Simulation summary

Task: estimate the DFT (r2SCAN) result for the (201) face of pyrite-type CdSe₂ (Pa3̄).
Answer: γ_surf 0.41 J/m²

Task: estimate the hybrid DFT (HSE06) result for tetragonal Cs₃Sr₂Cl₇ (I4/mmm).
Answer: calculated band gap 6.32 eV

Q: What does hybrid DFT (HSE06) give for CsBaBi (P4/nmm) (at 3 GPa)?
A: The C33 is 35.64 GPa, the C44 is 2.66 GPa, the VRH Poisson's ratio is 0.390, the longitudinal wave velocity of the polycrystalline aggregate is 2.279 km/s, the transverse sound velocity vt of the polycrystalline aggregate is 0.970 km/s and the elastic Debye temperature θD is 90.77 K.

Q: What does DFT (r2SCAN) give for monoclinic Ca₂RhSn₂ (C2/m)?
A: The R(450 nm) is 46 %, the R(550 nm) is 46 %, the R(633 nm) is 48 % and the R(650 nm) is 48 %.

Task: estimate the DFT (r2SCAN) result for cubic Y₆MgS₈ (Fm3̄m).
Answer: small-sphere absorption in water over the 400–700 nm range 23 μm²/μm³ and small-sphere absorption in water over the 700–1350 nm range 27 μm²/μm³

Q: What does r2SCAN+rVV10 give for rhombohedral Y₈AsTe₄S₃ (R3̄m) (remark: metallic, and in good metals electrons carry most of the heat)?
A: The bulk-to-shear modulus ratio is 1.70, the longitudinal speed of sound is 4.97 km/s, the transverse sound velocity is 2.86 km/s, the vm is 3.17 km/s, the Debye temperature θD is 322 K and the minimum lattice contribution to the thermal conductivity is 0.69 W/(m·K).

Q: What does RPBE give for inverse spinel MgIn₂S₄ (Imma) (remark: in the model cell's axes, which needn't be the real crystal's)?
A: The C11 is 106 GPa, the C12 is 27.4 GPa, the C13 is 50.7 GPa, the C33 is 79.2 GPa, the C44 is 36.2 GPa and the C66 is 14.1 GPa.

Task: estimate the DFT (r2SCAN) result for Ca4In3Sn (P4/mmm).
Answer: R(450 nm) 53 %, R(550 nm) 58 %, R(633 nm) 70 % and R(650 nm) 71 %

Task: estimate the r2SCAN+SOC result for free carriers (electrons) in monoclinic ZrTiSe₄ (P2/m) (remark: The undoped crystal's own electrons and holes change the coefficient by 10 μV/K or more up to 10²⁰ per cm³ at 300 K, up to 10²⁰ at 600 K and up to 10²¹ at 900 K, and the second set's often at heavier doping and lower temperature too. Those values, of which some even have their sign reversed, hang on the overlap, and on giving electrons and holes the same relaxation time. r2SCAN can close a real gap. HSE06 gives these bands a gap of 0.23 eV).
Answer: 300 K Seebeck coefficient when doped to 1e+18 carriers per cubic centimeter 18 μV K⁻¹, 300 K Seebeck coefficient when doped to 1e+19 carriers per cubic centimeter 5 μV K⁻¹, 300 K Seebeck coefficient when doped to 1e+20 carriers per cubic centimeter -88 μV K⁻¹ and 300 K Seebeck coefficient when doped to 1e+21 carriers per cubic centimeter -73 μV K⁻¹

Q: What does DFT (r2SCAN) give for Ta5V5Ge6 (Amm2)?
A: The volume is 15.1 Å³ per atom.

Q: What does r2SCAN with HSE06 band edges give for the a-HfO₂–crystalline PtTa interface, with 4.5 interfacial O atoms per nm² (remark: a learned potential made the glass; doubtful)?
A: The p-type Schottky barrier is 3.491 eV.

Q: What does DFT (r2SCAN) give for CaY2Pd3Al3 (Amm2)?
A: The modulus of elasticity in shear is 28.8 GPa, the E is 78.0 GPa, the Poisson's ratio is 0.35, the calculated density is 5.71 g/cm^3, the bulk modulus is 87.9 GPa and the universal anisotropy index A^U is 1.7.

Task: estimate the r2SCAN+U result for NiMn2SnO6 (P1).
Answer: modulus of elasticity in shear 74.0 GPa, E 195 GPa, Poisson's ratio 0.32, calculated density 5.93 g/cm^3, bulk modulus 178 GPa and universal anisotropy index A^U 0.25

Task: estimate the DFT (r2SCAN) result for triclinic AgCu₂GeF₈ (P1̄).
Answer: nearest-neighbour bond length d(Ge–F) 1.80 Å, nearest-neighbour bond length d(Cu–F) 1.95 Å and nearest-neighbour bond length d(Ag–F) 2.34 Å

Q: What does DFT (r2SCAN) give for the (101) face of tetragonal Zr₃Pd₄Bi₂Sb₂ (I4̄2m) (outermost layer a half-occupied layer of Bi, subsurface Pd)?
A: The γ_surf is 1.28 J/m².

Q: What does DFT (r2SCAN) give for rhombohedral BaGe(BO₃)₂ (R3̄)?
A: The average Ba vibrational frequency ωav is 98 cm^-1, the average Ge vibrational frequency ωav is 280 cm^-1, the average B vibrational frequency ωav is 903 cm^-1 and the average O vibrational frequency ωav is 516 cm^-1.